Computed values

Within r²SCAN+rVV10, AgInTeSe [Cc] (at 300 K) is found to have a cubic anharmonic force as a percentage of the harmonic force at classical thermal displacements of 24, a percent of heat-carrying phonon scattering due to four-phonon processes of 32 and a tunnelling contribution as a percentage of thermal conductivity of 10.

Within r²SCAN, Al$_{7}$N$_{8}$Y [Cm, monoclinic] (at T = 600 K) is found to have a cubic anharmonic force as a percentage of the harmonic force at classical thermal displacements of 17 and a percent of heat-carrying phonon scattering due to four-phonon processes of 5.

Within r²SCAN, As$_{2}$O$_{9}$Zr$_{2}$ [Cmce, orthorhombic] (at T = 300 K) is found to have a cubic anharmonic force as a percentage of the harmonic force at classical thermal displacements of 14, a percent of heat-carrying phonon scattering due to four-phonon processes of 23 and a tunnelling contribution as a percentage of thermal conductivity of 20.

KLiO$_{5}$Si$_{2}$ [P2$_{1}$, monoclinic] (at T = 600 K) was studied in r²SCAN, where its cubic anharmonic force as a percentage of the harmonic force at classical thermal displacements equals 20, its percent of heat-carrying phonon scattering due to four-phonon processes equals 30 and its tunnelling contribution as a percentage of thermal conductivity equals 47.

Within r²SCAN+rVV10, BaCuDyTe$_{3}$ [Cmcm, orthorhombic] (at T = 600 K) is found to have a cubic anharmonic force as a percentage of the harmonic force at classical thermal displacements of 30, a percent of heat-carrying phonon scattering due to four-phonon processes of 22 and a tunnelling contribution as a percentage of thermal conductivity of 21.

double perovskite Lu$_{2}$MnNiO$_{6}$ (at T = 300 K) was studied in r²SCAN+U, where its cubic anharmonic force as a percentage of the harmonic force at classical thermal displacements equals 14, its percent of heat-carrying phonon scattering due to four-phonon processes equals 9 and its tunnelling contribution as a percentage of thermal conductivity equals 6.

Br$_{4}$OsY$_{4}$ [C2/c, monoclinic] (at T = 600 K) was studied in r²SCAN+rVV10, where its cubic anharmonic force as a percentage of the harmonic force at classical thermal displacements equals 21, its percent of heat-carrying phonon scattering due to four-phonon processes equals 9 and its tunnelling contribution as a percentage of thermal conductivity equals 22.

Within r²SCAN, yavapaiite-type BaGeO$_{8}$P$_{2}$ (at T = 600 K) is found to have a cubic anharmonic force as a percentage of the harmonic force at classical thermal displacements of 18, a percent of heat-carrying phonon scattering due to four-phonon processes of 26 and a tunnelling contribution as a percentage of thermal conductivity of 23.

Cl$_{2}$Cu$_{3}$H$_{6}$O$_{6}$Zn [R$\bar{3}$m, rhombohedral] (at T = 300 K) was studied in r²SCAN, where its cubic anharmonic force as a percentage of the harmonic force at classical thermal displacements equals 20 and its percent of heat-carrying phonon scattering due to four-phonon processes equals 14.

Within r²SCAN, Ba$_{2}$O$_{8}$Pt$_{3}$ [R$\bar{3}$m, rhombohedral] (at T = 300 K) is found to have a cubic anharmonic force as a percentage of the harmonic force at classical thermal displacements of 14, a percent of heat-carrying phonon scattering due to four-phonon processes of 3 and a tunnelling contribution as a percentage of thermal conductivity of 2.

Cl$_{5}$K$_{2}$La [Pnma, orthorhombic] (at T = 300 K) was studied in r²SCAN+rVV10, where its cubic anharmonic force as a percentage of the harmonic force at classical thermal displacements equals 24, its percent of heat-carrying phonon scattering due to four-phonon processes equals 11 and its tunnelling contribution as a percentage of thermal conductivity equals 33.

9R-CsF$_{3}$Ni (at T = 300 K) was studied in r²SCAN+U, where its cubic anharmonic force as a percentage of the harmonic force at classical thermal displacements equals 26, its percent of heat-carrying phonon scattering due to four-phonon processes equals 9 and its tunnelling contribution as a percentage of thermal conductivity equals 12.

Ga$_{2}$P$_{4}$Sr$_{3}$ [C2/c, monoclinic] (at T = 600 K) was studied in r²SCAN, where its cubic anharmonic force as a percentage of the harmonic force at classical thermal displacements equals 27, its percent of heat-carrying phonon scattering due to four-phonon processes equals 16 and its tunnelling contribution as a percentage of thermal conductivity equals 19.

Within r²SCAN+U+rVV10, Cl$_{8}$K$_{2}$Mn$_{3}$ [C2/m, monoclinic] (at T = 300 K) is found to have a cubic anharmonic force as a percentage of the harmonic force at classical thermal displacements of 26, a percent of heat-carrying phonon scattering due to four-phonon processes of 9 and a tunnelling contribution as a percentage of thermal conductivity of 23.

Within r²SCAN, CuLi$_{3}$O$_{3}$ [P4$_{2}$/mnm, tetragonal] (at T = 300 K) is found to have a cubic anharmonic force as a percentage of the harmonic force at classical thermal displacements of 19, a percent of heat-carrying phonon scattering due to four-phonon processes of 12 and a tunnelling contribution as a percentage of thermal conductivity of 12.

Within r²SCAN+rVV10, BaSe$_{3}$ [P$\bar{4}$2$_{1}$m, tetragonal] (at T = 300 K) is found to have a cubic anharmonic force as a percentage of the harmonic force at classical thermal displacements of 22, a percent of heat-carrying phonon scattering due to four-phonon processes of 7 and a tunnelling contribution as a percentage of thermal conductivity of 7.

Within r²SCAN, BaSiO3 [C2/c] (at 600 K) is found to have a cubic anharmonic force as a percentage of the harmonic force at classical thermal displacements of 20, a percent of heat-carrying phonon scattering due to four-phonon processes of 11 and a tunnelling contribution as a percentage of thermal conductivity of 24.

Within r²SCAN+rVV10, BCs$_{2}$KP$_{2}$ [C2/m, monoclinic] (at T = 300 K) is found to have a cubic anharmonic force as a percentage of the harmonic force at classical thermal displacements of 23.

PtSSn [Pca2$_{1}$, orthorhombic] (at T = 600 K) was studied in r²SCAN, where its cubic anharmonic force as a percentage of the harmonic force at classical thermal displacements equals 20, its percent of heat-carrying phonon scattering due to four-phonon processes equals 10 and its tunnelling contribution as a percentage of thermal conductivity equals 1.

Within r²SCAN, EuMoO4 [I41/a] (at 300 K) is found to have a cubic anharmonic force as a percentage of the harmonic force at classical thermal displacements of 17, a percent of heat-carrying phonon scattering due to four-phonon processes of 4 and a tunnelling contribution as a percentage of thermal conductivity of 8.

Sr4SeS3 [C2/m] (at 600 K) was studied in r²SCAN+rVV10, where its cubic anharmonic force as a percentage of the harmonic force at classical thermal displacements equals 25, its percent of heat-carrying phonon scattering due to four-phonon processes equals 12 and its tunnelling contribution as a percentage of thermal conductivity equals 6.

Within r²SCAN, PrPO4 [P21/c] (at 600 K) is found to have a cubic anharmonic force as a percentage of the harmonic force at classical thermal displacements of 18, a percent of heat-carrying phonon scattering due to four-phonon processes of 14 and a tunnelling contribution as a percentage of thermal conductivity of 22.

Within r²SCAN, Mg$_{2}$O$_{8}$Sn$_{3}$ [C2/m, monoclinic] (at T = 600 K) is found to have a cubic anharmonic force as a percentage of the harmonic force at classical thermal displacements of 21, a percent of heat-carrying phonon scattering due to four-phonon processes of 8 and a tunnelling contribution as a percentage of thermal conductivity of 9.

Ba3Sc2O6 [I4/mmm] (at 300 K) was studied in r²SCAN, where its cubic anharmonic force as a percentage of the harmonic force at classical thermal displacements equals 15, its percent of heat-carrying phonon scattering due to four-phonon processes equals 10 and its tunnelling contribution as a percentage of thermal conductivity equals 8.